DFT results

formula, space group, method, result
monoclinic CaPu4O12, C2/m, r²SCAN+U, mean Bader basin volume (Ca) 11.6 Å³; mean Bader basin volume (Pu) 15.3 Å³; mean Bader basin volume (O) 16.1 Å³
orthorhombic Sc3Pd4Al4, Immm, r²SCAN, mean Bader basin volume (Sc) 11.8 Å³; mean Bader basin volume (Pd) 30.0 Å³; mean Bader basin volume (Al) 9.1 Å³
trigonal BaCd2Sb2, P-3m1, r²SCAN+rVV10, mean Bader basin volume (Ba) 28.9 Å³; mean Bader basin volume (Cd) 25.0 Å³; mean Bader basin volume (Sb) 40.8 Å³
Ag3InCl6, P21/c, r²SCAN, mean Bader basin volume (Ag) 20.1 Å³; mean Bader basin volume (In) 13.7 Å³; mean Bader basin volume (Cl) 26.2 Å³
orthorhombic K3CuGe4, Pmmn, r²SCAN, mean Bader basin volume (K) 24.0 Å³; mean Bader basin volume (Cu) 20.3 Å³; mean Bader basin volume (Ge) 35.3 Å³
monoclinic Tl3InO3, P2_1/m, r²SCAN+rVV10, mean Bader basin volume (Tl) 26.6 Å³; mean Bader basin volume (In) 11.8 Å³; mean Bader basin volume (O) 13.0 Å³
Ir2TiSi, Cmcm, r²SCAN, mean Bader basin volume (Ir) 19.1 Å³; mean Bader basin volume (Ti) 8.9 Å³; mean Bader basin volume (Si) 9.6 Å³
FrAgAu2S2, C2/m, r²SCAN+rVV10, mean Bader basin volume (Fr) 40.3 Å³; mean Bader basin volume (Ag) 23.8 Å³; mean Bader basin volume (Au) 28.5 Å³; mean Bader basin volume (S) 25.4 Å³
cubic Ba6Ge2ON, Fm-3m, r²SCAN+rVV10, mean Bader basin volume (Ba) 29.0 Å³; mean Bader basin volume (Ge) 52.1 Å³; mean Bader basin volume (O) 15.8 Å³; mean Bader basin volume (N) 18.0 Å³
tetragonal ScPd2Si2, I4/mmm, r²SCAN, mean Bader basin volume (Sc) 11.8 Å³; mean Bader basin volume (Pd) 18.5 Å³; mean Bader basin volume (Si) 15.6 Å³
tetragonal CeCuGa3, I4mm, r²SCAN, mean Bader basin volume (Ce) 21.5 Å³; mean Bader basin volume (Cu) 16.4 Å³; mean Bader basin volume (Ga) 18.4 Å³
hexagonal Hf3Zr3ZnSb2, P-62m, r²SCAN, mean Bader basin volume (Hf) 18.7 Å³; mean Bader basin volume (Zr) 18.1 Å³; mean Bader basin volume (Zn) 21.4 Å³; mean Bader basin volume (Sb) 30.7 Å³
orthorhombic ordered Mg1.5Zn0.5Ga, Ibam, r²SCAN, mean Bader basin volume (Mg) 7.4 Å³; mean Bader basin volume (Zn) 19.6 Å³; mean Bader basin volume (Ga) 36.5 Å³
triclinic C12H10O4, P-1, r²SCAN+rVV10, mean Bader basin volume (C) 8.9 Å³; mean Bader basin volume (H) 5.9 Å³; mean Bader basin volume (O) 16.2 Å³
monoclinic Rb6SeI2Cl2, C2/m, r²SCAN+rVV10, mean Bader basin volume (Rb) 30.5 Å³; mean Bader basin volume (Se) 55.1 Å³; mean Bader basin volume (I) 63.4 Å³; mean Bader basin volume (Cl) 41.0 Å³
tetragonal ScHf3Ga12, P4mm, r²SCAN, mean Bader basin volume (Sc) 11.1 Å³; mean Bader basin volume (Hf) 14.9 Å³; mean Bader basin volume (Ga) 17.7 Å³
triclinic C11H11FN2OS, P-1, r²SCAN+rVV10, mean Bader basin volume (C) 9.2 Å³; mean Bader basin volume (H) 6.1 Å³; mean Bader basin volume (O) 17.3 Å³; mean Bader basin volume (N) 12.1 Å³; mean Bader basin volume (S) 31.7 Å³; mean Bader basin volume (F) 16.4 Å³
tetragonal La2Pd3AuAl4, P-4m2, r²SCAN, mean Bader basin volume (La) 22.2 Å³; mean Bader basin volume (Pd) 29.0 Å³; mean Bader basin volume (Au) 28.4 Å³; mean Bader basin volume (Al) 10.2 Å³
tetragonal KPuTe4, P4/nbm, r²SCAN+rVV10, mean Bader basin volume (K) 22.3 Å³; mean Bader basin volume (Pu) 22.5 Å³; mean Bader basin volume (Te) 40.2 Å³
Ni3In2S2, R-3m, r²SCAN, mean Bader basin volume (Ni) 12.2 Å³; mean Bader basin volume (In) 18.4 Å³; mean Bader basin volume (S) 19.5 Å³
triclinic C24H18N6O2, P-1, r²SCAN+rVV10, mean Bader basin volume (C) 9.5 Å³; mean Bader basin volume (H) 5.5 Å³; mean Bader basin volume (O) 17.6 Å³; mean Bader basin volume (N) 14.8 Å³
cubic ScIr3B, Pm-3m, r²SCAN, mean Bader basin volume (Sc) 9.7 Å³; mean Bader basin volume (Ir) 18.3 Å³; mean Bader basin volume (B) 5.3 Å³
tetragonal Sr2Ru7B8, P4_2/m, r²SCAN, mean Bader basin volume (Sr) 16.7 Å³; mean Bader basin volume (Ru) 16.1 Å³; mean Bader basin volume (B) 8.0 Å³
Tm10S19, P42/n, r²SCAN, mean Bader basin volume (Tm) 13.9 Å³; mean Bader basin volume (S) 22.5 Å³